Lu5Pd4Si6 (20-3) surface (C2/m), slab: large by RPBE -> adsorption energy of atomic carbon at the GGA-RPBE level 1.25 eV